Computed values

CuNiGaF6 (P321) | PBE+U | cell volume V: 325.4 Å³ | number of atoms in the cell: 27
MnIr5 (Amm2) | DFT (r2SCAN) | cell volume V (12 atoms): 168.6 Å³